Calculated properties

CsEuI2Cl [P4/mbm] was studied in r2SCAN+rVV10, where its principal component of the electric field gradient at the cesium site equals 1.98 ×10²¹ V/m², its asymmetry parameter of the electric field gradient at Cs equals 0.46, its magnitude of CQ(Cs) equals 0.164 MHz, its maximum cesium nuclear quadrupole resonance (NQR) frequency equals 0.034 MHz, its principal component of the electric field gradient at the europium site equals -13.2 ×10²¹ V/m² and its asymmetry parameter of the electric field gradient at Eu equals 0.00.

Within DFT-r2SCAN, LaMg6Zn2 [P4/mmm] is found to have a principal component of the electric field gradient at the lanthanum site of 8.05 ×10²¹ V/m², an asymmetry parameter of the electric field gradient at La of 0.00, a magnitude of CQ(La) of 40.1 MHz, a maximum lanthanum nuclear quadrupole resonance (NQR) frequency of 8.59 MHz, a principal component of the electric field gradient at the zinc site of 1.44 ×10²¹ V/m² and an asymmetry parameter of the electric field gradient at Zn of 0.00.